Simulation summary

Q: What does r²SCAN give for Cs2MgMnH6 [P-3m1]?
A: The energy above hull is 7 meV/atom, the cohesive energy is 2.30 eV/atom and the density is 3.41 g/cm³.

Q: What does r2SCAN+U give for MnSeO4 (manganese selenate) [Pmn21]?
A: The elastic constant (C44) is 41.8 GPa, the elastic constant (C55) is 26.4 GPa and the elastic constant (C66) is 27.7 GPa.

Q: What does r²SCAN give for Al2Pd8Sn [C2/m]?
A: The elastic constant (C44) is 59.2 GPa, the elastic constant (C55) is 26.9 GPa, the elastic constant (C66) is 65.6 GPa, the elastic constant (C15) is -11.6 GPa, the elastic constant (C25) is 7.5 GPa and the elastic constant (C35) is 3.0 GPa.

Q: What does r2SCAN+rVV10 give for CdGaSbTe [Pmn21]?
A: The magnetic moment is 0.00 μB/atom.